DFT results

Crystal; Space group; Method; Result
CsCl-type VFe; -; DFT-LDA; cell volume (2 atoms) 22.21 Å³
PtPdAgB; R3m; PET-OMAD-S (machine-learned potential); cell volume (hexagonal axes, 12 atoms) 165.4 Å³
Cu2Sn; P63/mmc; PET-OMAD-S (machine-learned potential); cell volume (6 atoms) 92.42 Å³
Mo3SeBr7; P3m1; r²SCAN+U+rVV10; "cell volume (11 atoms) 307.2 Å³; volume per atom 27.93 Å³"